Compound & Symmetry & System & Theory & Remark & Result \\
\hline
monoclinic HfZr5C5 & C2/m, no. 12 & - & r2SCAN & metallic, and in good metals electrons carry most of the heat & B/G 1.40; longitudinal sound velocity 7.32 km s⁻¹; transverse elastic wave velocity v_t 4.43 km s⁻¹; average sound velocity 4.89 km s⁻¹; Debye temperature 602 K; κ_ph,min 1.5 W m⁻¹ K⁻¹ \\
Sc2OSeF2 & R-3m & - & SevenNet-l3i5 (machine-learned potential) & - & cell volume per atom 13.7 Å^3/atom \\
VRh2Pt & P4/mmm & - & r2SCAN & - & CIELAB lightness L* 87; CIE a* -1; colour coordinate b* 0.00; C* (CIELAB color) 1 \\
triclinic ScAl2B28 & P1, no. 1 & - & r2SCAN shifted to the HSE06 gap & - & refractive index in the long-wavelength limit 3.67; high-frequency dielectric constant 13.5; real part of the complex refractive index at 589 nm 3.25; long-wavelength refractive-index anisotropy 0.521; birefringence (λ = 589 nm) 0.470; threshold energy for direct absorption of 1 per micrometer 0.77 eV \\
YPO4(100)–Pt(111) interface & - & - & r2SCAN+rVV10 with HSE06 band edges & - & n-type Schottky barrier height 4.45 eV \\
film of cubic CdS(110) on monoclinic ScAl3N4(010) [wurtzite (11-20)] & - & - & r2SCAN+rVV10 & - & work of separation 1.00 J/m2; minimum distance across the interface d_min 2.20 Å; interfacial dipole energy 1.03 eV \\
alpha-tellurium dioxide & P4_12_12, no. 92 & at 600 K & r2SCAN & - & κ_L 1.8 W m⁻¹ K⁻¹; lattice thermal conductivity κ_pure of isotopically pure material 1.8 W m⁻¹ K⁻¹; lattice thermal conductivity at a grain size of 100 nm 1.7 W m⁻¹ K⁻¹; lattice thermal diffusivity 0.71 mm²/s; constant-volume heat capacity 2.57 MJ/(m³ K); anharmonic linewidth/frequency (heat-capacity-weighted, %) 6.8 \\
orthorhombic SrPdCu & Imma, no. 74 & - & r2SCAN & - & imaginary part of the dielectric constant due to interband transitions at 3 eV 8.7; imaginary part of the dielectric constant due to interband transitions at 5 eV 5.6 \\
film of trigonal Tm2O2S(0001) on cubic BaF2(111) & - & - & r2SCAN+rVV10 & - & work of separation 0.67 J/m2; minimum distance across the interface d_min 2.13 Å; interfacial dipole energy 1.30 eV \\
monoclinic Mo2Ni5Pt2 & C2/m, no. 12 & - & r2SCAN & - & Fermi-level density of states 1.01 per eV per atom \\
ZrO2 & Pca21 & O vacancy, site 4a at 0.13 0.43 0.36 & r2SCAN with HSE06 band edges & further charges may be stable & zero-phonon line for hole capture in charge state +1 3.60 eV; lattice reorganization energy λ (h⁺ capture, initial q = +1) 0.95 eV; mean phonon energy of the q → q + 1 hole-capture transition with q = +1 53 meV; lower bound on the HR factor for hole capture at charge +1 17.9; classical activation barrier to radiationless hole capture at a centre of charge +1 1.83 eV; PL band maximum ħω_max for radiative capture of a VBM hole in charge state +1 2.64 eV \\
orthorhombic Ti2Pd8Ge & Immm, no. 71 & - & r2SCAN & - & reflectance at a wavelength of 450 nm 60 %; reflectance at a wavelength of 550 nm 59 %; reflectance at a wavelength of 633 nm 57 %; reflectance at a wavelength of 650 nm 56 % \\
tetragonal HfCuSiAs & P4/nmm, no. 129 & - & r2SCAN with spin–orbit coupling & The undoped crystal's own electrons and holes change the coefficient by 10 μV/K or more up to 10²¹ per cm³ at 300 K, up to 10²¹ at 600 K and up to 10²¹ at 900 K, and the second set's often at heavier doping and lower temperature too. Those values, of which some even have their sign reversed, hang on the overlap, and on giving electrons and holes the same relaxation time. r2SCAN can close a real gap & σ_aa/τ at zero doping and T = 300 K 330 ×10¹⁸ per Ω m s; σ_aa/τ at zero doping and T = 600 K 320 ×10¹⁸ per Ω m s; σ_aa/τ at zero doping and T = 900 K 310 ×10¹⁸ per Ω m s; ratio of c-axis electrical conductivity to relaxation time at room temperature without doping 75 ×10¹⁸ per Ω m s; ratio of c-axis electrical conductivity to relaxation time at 600 K without doping 76 ×10¹⁸ per Ω m s; ratio of c-axis electrical conductivity to relaxation time at 900 K without doping 79 ×10¹⁸ per Ω m s \\
NiAgCu3 & Cm & - & MACE-MPA-0 (machine-learned potential) & - & lowest Γ-point phonon frequency excluding acoustic modes (imaginary reported as negative) 99.12 cm-1 \\
rhombohedral Sr3ZnPtO6 & R-3c, no. 167 & vacancy on the Zn sublattice & DD-RSH-CAM & further charges may be stable & (0/−) charge transition level above the VBM 1.31 eV; (0/−) charge transition level below the CBM 4.36 eV; (−/2−) charge transition level above the VBM 1.79 eV; (−/2−) charge transition level below the CBM 3.88 eV \\
tetragonal SrPdAgSn2 & I-4m2, no. 119 & - & r2SCAN & - & cell volume per atom 24.7 Å^3/atom \\